DFT results

Task: estimate the r²SCAN result for NiCu2Ga8 (space group C2/m).
Answer: hyperbolic bandwidth 0.00 eV and mean imaginary dielectric constant ε₂ due to interband transitions at wavelengths of 800 to 2500 nm 69

Task: estimate the GGA-PBEsol result for Rh2GeSb (space group Pmc21).
Answer: volume per atom 16.7 A^3/atom

Task: estimate the r2SCAN+rVV10 result for orthorhombic ordered GeTe0.25Se0.75 (space group Pmn21).
Answer: minimum germanium–selenium bond distance d_min 2.57 angstrom and minimum germanium–tellurium bond distance d_min 2.79 angstrom

Q: What does r²SCAN give for triclinic Bi1 Gd3 O7 (space group P-1)?
A: The elastic modulus c24 is 1.8 GPa, the elastic modulus c25 is 0.0 GPa, the elastic modulus c26 is 8.2 GPa, the elastic modulus c34 is 7.8 GPa, the elastic modulus c35 is -9.0 GPa and the elastic modulus c36 is 6.4 GPa.

Q: What does r2SCAN+rVV10 give for PbS (space group Cmcm)?
A: The rate of change of the band gap with pressure is -17.0 meV/GPa, the theoretical band gap volume deformation potential is 0.65 eV, the theoretical direct band gap deformation potential ∂E_g,dir/∂ln V is 1.74 eV and the hydrostatic bulk modulus is 37.9 GPa.
When PbS (Fm-3m) is measured, the pressure slope of the gap is -91.5 meV/GPa (conduction minimum at L). When PbS (rocksalt (B1), Fm-3m) is measured, the bulk modulus is 62.8 GPa.

Task: estimate the r²SCAN result for Y2FeAl3 (space group P63/mmc).
Answer: plasma energy 2.11 eV, Fermi-surface rms average of v_F 2.21 ×10⁵ m/s, product of electrical resistivity ρ and carrier mean free path λ 27.0 ×10⁻¹⁶ Ω m², plasma frequency along the direction where it is lowest 2.00 eV, maximum plasma frequency 2.33 eV and ρλ along the most favorable axis 20.1 ×10⁻¹⁶ Ω m²

Task: estimate the r²SCAN result for tetragonal Cu2 In1 Ir1 (space group P4/mmm).
Answer: ε″ (interband, 3 eV) 14 and ε″ (interband, 5 eV) 7.9

Q: What does r²SCAN give for orthorhombic Rh1 Ti3 (space group Immm)?
A: The elastic modulus c44 is 80.2 GPa, the elastic modulus c55 is 74.2 GPa and the elastic modulus c66 is 65.0 GPa.

Q: What does r²SCAN give for tetragonal Ba1 In1 (space group I4/mmm)?
A: The DOS at E_F is 0.77 per eV per atom.

Task: estimate the MACE-MPA-0 (machine-learned potential) result for tetragonal Ni2 Ru1 Ti1 (space group P4/mmm).
Answer: Hill-averaged shear modulus G_H 88.84 GPa, Hill-averaged Young's modulus 230.8 GPa, elastic modulus C11 256.5 GPa, elastic modulus C12 174.4 GPa, elastic modulus C13 148.2 GPa and elastic modulus C33 267.7 GPa

Q: What does GGA-PBEsol give for L10 NiFe (space group P4/mmm) (uniaxially strained by +3% along [100])?
A: The lowest Γ-point phonon frequency excluding acoustic modes (imaginary reported as negative) is 214.2 cm^-1.

Q: What does HSE give for Y2IrNi3Ga4 (space group P-4m2)?
A: The density of states N(E) averaged over approximately E_F ± 0.4 eV is 0.472 states/eV per atom.